First-principles data

[SevenNet-0 (machine-learned potential)] KNaCa2F2Br4 (space group Amm2): lowest optical phonon at the zone centre (negative if imaginary) = 35.85 cm⁻¹
[PET-OMat-S (machine-learned potential)] Co5Cu4 (space group I4/mmm): lowest optical phonon at the zone centre (negative if imaginary) = 129.4 cm⁻¹
[MACE-MPA-0+D3(BJ) (machine-learned potential)] Mo2SSe2Te (space group R3m), -2.4% biaxial strain in the (0001) plane: lowest optical phonon at the zone centre (negative if imaginary) = 17.98 cm⁻¹
[PET-OMat-S (machine-learned potential)] hexagonal Ti2Ge (space group P63/mmc, hexagonal), in the Ti2Sn lattice: lowest optical phonon at the zone centre (negative if imaginary) = 103.2 cm⁻¹